Simulation summary

When ZnPdPr in P-62m, #189 is calculated with DFT (r2SCAN), the average on-site force constant of Pr is 86 N/m, the average on-site force constant of Pd is 66 N/m and the average on-site force constant of Zn is 52 N/m.

When D03 WTa3 is calculated with DFT (r2SCAN), the average on-site force constant of Ta is 202 N/m and the average on-site force constant of W is 194 N/m.

We ran r2SCAN+rVV10 on AlC4N2H4Br3 in C2/c, #15 and found that its average on-site force constant of Al is 205 N/m, its average on-site force constant of C is 828 N/m, its average on-site force constant of N is 651 N/m, its average on-site force constant of H is 234 N/m and its average on-site force constant of Br is 79 N/m.

We ran r2SCAN+rVV10 on Ga2InAg3Se6 in I-4, #82 and found that its average on-site force constant of Ag is 50 N/m, its average on-site force constant of In is 140 N/m, its average on-site force constant of Ga is 151 N/m and its average on-site force constant of Se is 131 N/m.

When Li2C2O4 (lithium oxalate) in P2_1/c, #14 is calculated with DFT (r2SCAN), the average on-site force constant of Li is 59 N/m, the average on-site force constant of C is 893 N/m and the average on-site force constant of O is 430 N/m.

We ran r2SCAN+rVV10 on LuOBr (lutetium oxybromide) in P4/nmm, #129 and found that its average on-site force constant of Lu is 231 N/m, its average on-site force constant of O is 230 N/m and its average on-site force constant of Br is 53 N/m.

When NiGd2BaO5 in Immm, #71 is calculated with r2SCAN+U, the average on-site force constant of Ba is 79 N/m, the average on-site force constant of Gd is 237 N/m, the average on-site force constant of Ni is 238 N/m and the average on-site force constant of O is 145 N/m.

We ran DFT (r2SCAN) on B2 ZrRu in Pm-3m and found that its average on-site force constant of Zr is 188 N/m and its average on-site force constant of Ru is 169 N/m.

We ran r2SCAN+U on InGaCrF6 in C2 and found that its average on-site force constant of In is 27 N/m, its average on-site force constant of Ga is 355 N/m, its average on-site force constant of Cr is 222 N/m and its average on-site force constant of F is 114 N/m.

When C40 CrSi2 in P6222 is calculated with DFT (r2SCAN), the average on-site force constant of Cr is 306 N/m and the average on-site force constant of Si is 215 N/m.

We ran DFT (r2SCAN) on CsCl-type zirconium cobalt and found that its average on-site force constant of Zr is 155 N/m and its average on-site force constant of Co is 93 N/m.

When VSiO3 in C2/c, #15 is calculated with r2SCAN+U, the average on-site force constant of V is 229 N/m, the average on-site force constant of Si is 716 N/m and the average on-site force constant of O is 327 N/m.